[r²SCAN] MgCd5Te6 (C222): unit cell volume (Z = 2) = 839.9 Å³, volume per atom = 35.00 Å³
[MACE-MPA-0 (machine-learned potential)] Cs2InCrCl6 (Fm-3m) (remark: not the ground state): unit cell volume = 1268 Å³, number of formula units Z = 4
[r²SCAN] Zr2Nb5 (R-3m): unit cell volume (hexagonal axes) = 404.2 Å³, number of formula units Z = 3
[r²SCAN] NiCu3 (Pm-3m): unit cell volume (4 atoms) = 44.52 Å³
[PBEsol] Hf4Cr (I4/m): unit cell volume (Z = 2) = 192.9 Å³
[r²SCAN] VPt5 (Cmmm): unit cell volume = 179.2 Å³, number of atoms in the cell = 12
[Stillinger-Weber (force field)] Hg4SSe3 (P3m1): unit cell volume = 218.7 Å³, number of formula units Z = 1
[r2SCAN+rVV10] inverse Heusler Fe2NiSi: unit cell volume = 176.4 Å³, number of atoms in the cell = 16